Calculated properties

1. hexagonal Sc3SiB4 in P-6m2: r2SCAN conventional cell volume 97.44 Å³, number of atoms in the cell 8
2. trigonal InGaAs2 in P3m1: PBEsol cell volume V 101.8 Å³, number of atoms in the cell 4
3. orthorhombic Mg2Rh3Si in Cmmm: r2SCAN+SOC volume of the conventional unit cell (Z = 4) 330.6 Å³, volume per atom 13.78 Å³
4. orthorhombic ThNi3Ir2 in Cmmm: r2SCAN unit-cell volume (12 atoms) 182.2 Å³
5. tetragonal Ag2Al3 in I4/mmm: r2SCAN unit cell volume (Z = 2) 164.2 Å³
6. tetragonal Fe2Ni3Cu in P4/mmm: PBEsol unit cell volume (Z = 1) 64.60 Å³, volume per atom 10.77 Å³
7. rutile WO2 in P42/mnm: PBEsol volume of the conventional unit cell (Z = 2) 65.55 Å³, volume per atom 10.93 Å³
8. tetragonal V3Zn2Al7 in P4/mmm: r2SCAN volume of the unit cell (Z = 1) 170.3 Å³
9. hexagonal CuAl in P-6m2: EAM (force field) volume of the unit cell 25.70 Å³, number of atoms in the cell 2, volume per atom 12.85 Å³
10. monoclinic Sr2Ca6SiGe3 in Pm: N12 cell volume 335.0 Å³, number of atoms in the cell 12, volume per atom 27.92 Å³
11. rhombohedral Ca3La3Cu16Al7 in R3m: r2SCAN cell volume V (hexagonal axes) 1465 Å³, number of atoms in the cell 87, volume per atom 16.84 Å³
12. Nb3B2 in P4/mbm: PBEsol unit cell volume 123.7 Å³, number of formula units Z 2
13. trigonal NiCu2Al3 in P-3m1: revTPSS unit cell volume 74.40 Å³, number of atoms in the cell 6
14. tetragonal La3Si2 in P4/mbm: LDA volume of the unit cell (10 atoms) 261.6 Å³, volume per atom 26.16 Å³
15. KB2C4N2 in P-6m2: r2SCAN volume of the unit cell (18 atoms) 306.2 Å³
16. monoclinic In4Se3S in Cm: rVV10 volume of the conventional unit cell (16 atoms) 476.7 Å³